Rb2UNp2Te6 (space group C2/m); DFT-HSE06; calculated smallest valence-to-conduction band separation at the same k-point: 1.49 eV
C18H14N4O6Zn (space group P-1, No. 2); r2SCAN+rVV10; calculated smallest valence-to-conduction band separation at the same k-point: 1.49 eV
Ta2Ba5O9Cl2 (space group P63/mmc, No. 194); DFT-r2SCAN; calculated smallest valence-to-conduction band separation at the same k-point: 4.15 eV; calculated band gap with SOC: 4.15 eV
ZrLa2S5 (space group Pnma, No. 62); DFT-HSE06; calculated smallest valence-to-conduction band separation at the same k-point: 1.87 eV; calculated band gap with SOC: 1.86 eV
TaFeO4 (space group I41md, No. 109); r2SCAN+U; calculated smallest valence-to-conduction band separation at the same k-point: 2.60 eV
NiCdF6 (space group R-3, No. 148); r2SCAN+U; calculated smallest valence-to-conduction band separation at the same k-point: 2.42 eV
ZnEuCl4 (space group I41/a, No. 88); DFT-HSE06; calculated smallest valence-to-conduction band separation at the same k-point: 3.36 eV
Ag2RaO4 (space group I41/a, No. 88); DFT-HSE06; calculated smallest valence-to-conduction band separation at the same k-point: 2.45 eV; calculated band gap with SOC: 2.31 eV; calculated direct band gap with SOC: 2.34 eV
AuRb3HCl (space group P21/m, No. 11); r2SCAN+rVV10; calculated smallest valence-to-conduction band separation at the same k-point: 2.65 eV; calculated band gap with SOC: 2.46 eV
AuRbI2 (space group R-3m, No. 166); r2SCAN+rVV10; calculated smallest valence-to-conduction band separation at the same k-point: 3.88 eV; calculated band gap with SOC: 3.05 eV
USc2Na3Te6 (space group C2/m, No. 12); DFT-HSE06; calculated smallest valence-to-conduction band separation at the same k-point: 1.23 eV
ZnRb2SiTe4 (space group I-42m, No. 121); DFT-HSE06; calculated smallest valence-to-conduction band separation at the same k-point: 2.13 eV; calculated band gap with SOC: 1.68 eV; calculated density: 4.61 g/cm^3; signed distance to the hull of all other phases (positive above): 19 meV per atom